* antimony telluride/BiBrTe heterobilayer: r²SCAN+rVV10 binding energy 13.07 meV/Å², spacing 3.657 Å
* P-31m ditantalum nitride (0001) deposited on Fd-3m LaRu2(111): r²SCAN+rVV10 work of separation 3.61 J/m², shortest distance across 2.54 Å, contact potential 2.06 eV
* ordered Ba0.5Sr1.5Ir [C2/m]: r²SCAN+rVV10 resistivity times mean free path along worst axis 68.0 ×10⁻¹⁶ Ω m², spin polarisation of current -7 %
* ZrSc [C2/m]: r²SCAN absorption of a small sphere in water (400 to 700 nm) 14 μm²/μm³, absorption of a small sphere in water (700 to 1350 nm) 5.1 μm²/μm³